| crystal | space group | functional | result |
|---|---|---|---|
| ordered ZnTe$_{0.25}$Se$_{0.5}$S$_{0.25}$ | I-42m, #121 | r²SCAN | maximum phonon wavenumber 312 cm-1; highest LO phonon frequency at Γ 312 cm-1; average phonon frequency 160 cm-1; Debye temperature from the mean lattice vibrational frequency 307 K; largest gap in the vibrational density of states (VDOS) 54 cm-1; E$_{ZPE}$ 29.8 meV atom⁻¹ |
| In$_4$MnZnSe$_8$ | P-4, #81 | r2SCAN+rVV10 | Neel temperature 18 K; T$_{ord}$ (mean field) 30 K; Θ$_{CW}$ -38 K; width of the magnon spectrum 3.6 meV |